First-principles data

[r2SCAN meta-GGA] monoclinic YCuGa (C2/m): bandwidth of hyperbolic dispersion = 0.00 eV, ⟨ε2^inter⟩ (800–2500 nm) = 35
[r2SCAN meta-GGA] rhombohedral Y4MgAg2Au (R-3m): bandwidth of hyperbolic dispersion = 0.00 eV, ⟨ε2^inter⟩ (800–2500 nm) = 31
[r2SCAN meta-GGA] monoclinic Sr4Au5Ge2 (P2/m): bandwidth of hyperbolic dispersion = 0.45 eV, ⟨ε2^inter⟩ (800–2500 nm) = 29
[r2SCAN meta-GGA] orthorhombic YPdAl (Pnma): bandwidth of hyperbolic dispersion = 0.00 eV, ⟨ε2^inter⟩ (800–2500 nm) = 37
[r2SCAN meta-GGA] hexagonal Zr5Al3C (P63/mcm): bandwidth of hyperbolic dispersion = 0.00 eV, ⟨ε2^inter⟩ (800–2500 nm) = 31
[r2SCAN meta-GGA] rhombohedral Mg8Pt6Sb (R-3): bandwidth of hyperbolic dispersion = 0.00 eV, ⟨ε2^inter⟩ (800–2500 nm) = 43
[r2SCAN meta-GGA] trigonal TiW2 (P-3m1): bandwidth of hyperbolic dispersion = 0.00 eV, ⟨ε2^inter⟩ (800–2500 nm) = 41
[r2SCAN meta-GGA] Ca4PtCu (C2/c): bandwidth of hyperbolic dispersion = 0.00 eV, ⟨ε2^inter⟩ (800–2500 nm) = 38
[r2SCAN meta-GGA] trigonal Mg6Ga10Al (P-31m): bandwidth of hyperbolic dispersion = 0.00 eV, ⟨ε2^inter⟩ (800–2500 nm) = 85
[r2SCAN+rVV10] rhombohedral AgIn4SnSe8 (R3m): bandwidth of hyperbolic dispersion = 0.00 eV, ⟨ε2^inter⟩ (800–2500 nm) = 1.7
[r2SCAN meta-GGA] orthorhombic Sc2NiSi (Amm2): bandwidth of hyperbolic dispersion = 0.33 eV, ⟨ε2^inter⟩ (800–2500 nm) = 33
[r2SCAN meta-GGA] MgIn2Ga (P4/mmm): bandwidth of hyperbolic dispersion = 0.00 eV, ⟨ε2^inter⟩ (800–2500 nm) = 86